{"formula": "VGe", "sg": "P213", "xc": "HSE06", "conventional cell volume (Z = 4) [Å³]": 111.7}
{"formula": "cadmium(II) sulfide", "sg": "P63mc, #186", "xc": "PET-OMAD-S (machine-learned potential)", "conventional cell volume (8 atoms) [Å³]": 198.0}
{"formula": "Al1 As2 Ga2 In1 Sb2", "sg": "Pm, #6", "xc": "PET-MAD-S 1.6 (machine-learned potential)", "conventional cell volume [Å³]": 217.5, "number of formula units Z": 1, "volume per atom [Å³]": 27.19}
{"formula": "PtSn4", "sg": "Ccce", "xc": "PET-OMat-S (machine-learned potential)", "conventional cell volume [Å³]": 496.9, "number of formula units Z": 4, "volume per atom [Å³]": 24.84}
{"formula": "Nb3Pd", "sg": "Pm-3n", "xc": "HSE06", "conventional cell volume (8 atoms) [Å³]": 137.2}
{"formula": "As1 Au2 Cu1 Se4", "sg": "I-42m, #121", "xc": "r2SCAN+SOC", "conventional cell volume (Z = 2) [Å³]": 385.4, "volume per atom [Å³]": 24.09}
{"formula": "F6 Li1 Rb1 Zr1", "sg": "P312, #149", "xc": "r2SCAN", "conventional cell volume (Z = 1) [Å³]": 153.3, "volume per atom [Å³]": 17.03}
{"formula": "copper iron tin sulfide", "sg": "Fmm2, #42", "xc": "PBEsol", "conventional cell volume (Z = 4) [Å³]": 608.6}
{"formula": "Al3 As1 B2 Sb4", "sg": "Imm2, #44", "xc": "PBE+D3", "conventional cell volume (20 atoms) [Å³]": 476.6}
{"formula": "Cr1 F7 Mo1", "sg": "P-1, #2", "xc": "r2SCAN+U+rVV10", "conventional cell volume (Z = 6) [Å³]": 672.8}
{"formula": "Si2 Ta1 Zr1", "sg": "Pmmm, #47", "xc": "RPBE", "conventional cell volume (Z = 1) [Å³]": 68.96, "volume per atom [Å³]": 17.24}
{"formula": "Ag1 F5 Rb4", "sg": "I4, #79", "xc": "r2SCAN", "conventional cell volume (Z = 2) [Å³]": 414.0}
{"formula": "BaCa2Au4", "sg": "Immm", "xc": "r2SCAN", "conventional cell volume [Å³]": 372.7, "number of formula units Z": 2, "volume per atom [Å³]": 26.62}
{"formula": "Bi2 In1 S12 Sc1 Y4", "sg": "C2/c, #15", "xc": "HSE06", "conventional cell volume (80 atoms) [Å³]": 2018}
{"formula": "K1 Te2 Y1", "sg": "R-3m, #166", "xc": "r2SCAN+rVV10", "conventional cell volume (hexagonal axes, Z = 3) [Å³]": 419.5}
{"formula": "zinc-blende indium(III) arsenide", "xc": "LDA", "conventional cell volume (8 atoms) [Å³]": 218.1}
{"formula": "Ge1 Mg1 Pd1 Pt1", "sg": "Pmmm, #47", "xc": "mBEEF", "conventional cell volume [Å³]": 59.61, "number of atoms in the cell": 4}
{"formula": "Hg2 Te3 Zn1", "sg": "Cc, #9", "xc": "r2SCAN+rVV10", "conventional cell volume (Z = 4) [Å³]": 775.2}
{"formula": "PdPt6Cu", "sg": "Fm-3m", "xc": "r2SCAN", "conventional cell volume (Z = 4) [Å³]": 473.3}
{"formula": "Hf2 O8 Ti1 Zr1", "sg": "Pm, #6", "xc": "SevenNet-l3i5 (machine-learned potential)", "conventional cell volume [Å³]": 138.6, "number of formula units Z": 1}
{"formula": "Ca2 Hf1 Mo1 O6", "sg": "Fm-3m, #225", "xc": "r2SCAN", "conventional cell volume [Å³]": 512.2, "number of formula units Z": 4}
{"formula": "Al16 Hf6 Pd7", "sg": "Fm-3m, #225", "xc": "r2SCAN", "conventional cell volume [Å³]": 1866, "number of atoms in the cell": 116}
{"formula": "Zr3CuP", "sg": "Cmcm", "xc": "PET-OMAD-S (machine-learned potential)", "conventional cell volume (Z = 4) [Å³]": 381.1}
{"formula": "Ga2 Po1 S4", "sg": "I4/m, #87", "xc": "vdW-DF-cx", "conventional cell volume [Å³]": 321.0, "number of atoms in the cell": 14}
{"formula": "Hf7 Nb1 Si8", "sg": "Pmmm, #47", "xc": "PBEsol", "conventional cell volume (Z = 1) [Å³]": 269.0, "volume per atom [Å³]": 16.81}
{"formula": "Cl6 Li1 Ti1 Tl2", "sg": "R-3, #148", "xc": "r2SCAN", "conventional cell volume (hexagonal axes, 30 atoms) [Å³]": 731.0}
{"formula": "MgCuP", "sg": "P63mc", "xc": "r2SCAN+D3(BJ)-ATM", "conventional cell volume (6 atoms) [Å³]": 87.67, "volume per atom [Å³]": 14.61}
{"formula": "Ba2 S3", "sg": "I41md, #109", "xc": "PET-MAD-S 1.6+D3(BJ) (machine-learned potential)", "conventional cell volume [Å³]": 573.6, "number of formula units Z": 4, "volume per atom [Å³]": 28.68}
{"formula": "ordered Mg0.25Cd0.5Zn0.25O", "sg": "P3m1, #156", "xc": "r2SCAN", "conventional cell volume (8 atoms) [Å³]": 111.8}
{"formula": "Cd3HgTe2S2", "sg": "Cm", "xc": "Stillinger-Weber (force field)", "conventional cell volume [Å³]": 465.9, "number of formula units Z": 2}
{"formula": "Ag1 Ba1 Ga1 Mg2", "sg": "I4mm, #107", "xc": "HSE06", "conventional cell volume (10 atoms) [Å³]": 267.2}
{"formula": "C1 La2 Ni1 Zn1", "sg": "P4/mmm, #123", "xc": "PET-OMat-S (machine-learned potential)", "conventional cell volume (Z = 1) [Å³]": 106.0}